HSE06 gives C12H11Cl3N3Ru in P-1 a calculated minimum vertical gap between the valence and conduction bands of 2.03 eV.
r2SCAN+U predicts that Mg2FeO4 in Cmmm (at 600 K) has a lattice thermal conductivity of 11 W/(m·K), an isotopically pure lattice thermal conductivity of 11 W/(m·K), a κ_ph with boundary scattering for 100 nm grains of 8.8 W/(m·K), a lattice contribution to the thermal diffusivity of 2.9 mm²/s, a C_V of 3.71 MJ/(m³ K) and a mode-heat-capacity-weighted average anharmonic linewidth as a percentage of frequency of 2.1.
r²SCAN predicts that Pr2InGe2 in P4/mbm has a bulk modulus K of 66 GPa.
r²SCAN gives RaLaCuO2(BO3) in P4bm a shortest B–O bond length of 1.38 angstrom, a shortest Cu–O bond length of 1.97 angstrom, a shortest La–O bond length of 2.53 angstrom and a shortest Ra–O bond length of 2.84 angstrom.
r2SCAN shifted to the HSE06 gap predicts that Na2Sn2Ge2O7 in P-3 has a n_o(589 nm) of 2.11 and a refractive index along the c axis at 589 nm of 1.91.
r2SCAN+rVV10 gives AlInP2(100) (P-4m2) [zincblende (110)] with a ScRh3(110) (Pm-3m) overlayer (remark: this method failed a lab check: work of separation) a separation work of 3.75 J/m2.
HSE06+D3(BJ) predicts that a neutral F vacancy (site 2 of 6) in AuSb2F12 in P-1 (30-atom cell) (remark: doubtful: a label or description may not fit the structure that was computed) has an electronic DOS in a window of about ±0.4 eV centered on the Fermi energy of 0.183 states/eV per atom.
r²SCAN predicts that MgGa2HfO6 in R3 has an effective mass of electrons of 0.38 m_e.
r2SCAN+rVV10 gives Ag5Hg4P8Cl5 in C2/m an enthalpy of formation of -0.38 eV per atom.
HSE06 gives Cu vacancy in Cu2ZnIn2S5 in Cm (site 2a at 0.2 0 0.2) a charge-state transition level (-/0) referenced to the VBM of 0.09 eV and a charge-state transition level (-/0) under the CBM of 1.07 eV.
r2SCAN+rVV10 predicts that RbGeBr2F in P21/m has a principal EFG component V_zz at the Rb site of -2.62 ×10²¹ V/m², a rubidium electric field gradient (EFG) asymmetry parameter of 0.12, a Rb quadrupolar coupling constant C_Q (absolute value) of 8.45 MHz, a highest ν_NQR(Rb) of 4.23 MHz, a principal EFG component V_zz at the Ge site of -14.6 ×10²¹ V/m² and a germanium electric field gradient (EFG) asymmetry parameter of 0.05.
r2SCAN+U predicts that MnPtGeO6 in P-31c (at 300 K) has a 50% quantile of the κ_L-weighted phonon frequency distribution for a 100 nm grain size of 107 cm⁻¹ and a 90% quantile of the κ_L-weighted phonon frequency distribution for a 100 nm grain size of 287 cm⁻¹.
r2SCAN+U+rVV10 gives CdMnInCl5 in C2/c a ΔE to next VB (same spin) of 0.00 eV.
r²SCAN gives a (11-1)-oriented surface of LuYO2(O2) in Cm a surface energy per unit area of 1.02 J/m2.
r²SCAN predicts that Al8P5Sb3 in Pm has a lowest ω_opt(Γ) (< 0 if imaginary) of 48.92 cm⁻¹.
r²SCAN gives RhPdGa2 in P4/mmm a ρλ figure of merit along the worst transport axis of 13.0 ×10⁻¹⁶ Ω m².
HSE06 gives Ba4CuNb3O12 in Im-3m a calculated band gap E_g of 1.24 eV.
r²SCAN predicts that wurtzite AlP in P63mc (at 600 K) has a frequency ω at which the normalized cumulative κ_L reaches 50% of 108 cm⁻¹ and a frequency ω at which the normalized cumulative κ_L reaches 90% of 207 cm⁻¹.
PBEsol gives Cr3Ru7 in C2/m an electronic DOS in a window of about ±0.2 eV centered on the Fermi energy of 1.204 states/eV per atom.
HSE06 predicts that Rh2In3 in P-3m1 has a volume of 19.1 Å^3/atom.
r²SCAN predicts that CaMgAu4Zn2 in R-3m has a volume of 18.6 Å^3/atom.
HSE06 predicts that Ca3Ga2Ge2 in Immm has a calculated band gap E_g of 0.00 eV.
r²SCAN predicts that KTh2Si6N11(110) in P4bm has a surface ionization energy of 3.12 eV.
r²SCAN predicts that Mg3IrO6 in R-3 (+2% biaxial strain in the (0001) plane) (remark: doubtful: two programs disagree under PBEsol) has a power reflection coefficient at 589 nm of 31.88 %, an extinction coefficient at 589 nm of 1.619 and an extinction coefficient at 193 nm of 1.111.
r²SCAN gives Zr2AgCd in P4/mmm (on the lattice of Zr2AgZn) an average electron speed at the Fermi level of 3.721 10⁵ m/s.
r2SCAN+U+rVV10 gives C12H14MnN4O14 in P-1 a 300 K effective density of valence-band states N_V of 8.8e+20 per cm³, a ΔE to next VB (same spin) of 0.24 eV and an energy spacing ΔE between the α- and β-spin valence-band tops of 1.56 eV.
r²SCAN predicts that Pd4Pt3Ga in C2/m has a real part of the dielectric function at 633 nm of -14 and an imaginary relative permittivity (2nk) at 633 nm of 22.
r²SCAN gives SrCaZnP2 in Cmc21 (remark: signs depend on the cell's orientation) a frequency-doubling coefficient d33 of 5.97 pm/V, a frequency-doubling coefficient d32 of 3.72 pm/V and a frequency-doubling coefficient d31 of -2.90 pm/V.
r2SCAN+SOC predicts that ordered Bi2Te0.5S2.5 in C2/m (remark: The undoped crystal's own electrons and holes change the coefficient by 10 μV/K or more up to 10¹⁸ per cm³ at 300 K, up to 10²⁰ at 600 K and up to 10²⁰ at 900 K, and the second set's often at heavier doping and lower temperature too. Those values, of which some even have their sign reversed, hang on the gap, and on giving electrons and holes the same relaxation time. r2SCAN usually makes a gap too narrow. HSE06 gives these bands a gap of 0.33 eV) has an undoped Seebeck coefficient at 300 K of -215 μV K⁻¹, an undoped Seebeck coefficient at 600 K of -142 μV K⁻¹ and an undoped Seebeck coefficient at 900 K of -123 μV K⁻¹.
r²SCAN gives ordered In0.5Al0.5N in Pca21 a calculated band gap E_g of 1.98 eV. In the lab, In0.5Al0.5N (alloy, wurtzite, P63mc) shows an optical gap of 2.56 eV (film, sputtered on sapphire, degenerate n-type 10^20-10^21 cm-3, Burstein-Moss shifted).
HSE06 predicts that Cu2HgGeSeS3 in Cm has a calculated band gap E_g of 0.97 eV.
r²SCAN gives VS in Pnma (+1% biaxial strain in the (001) plane, other dimensions held) a lowest ω_opt(Γ) (< 0 if imaginary) of 90.22 cm⁻¹.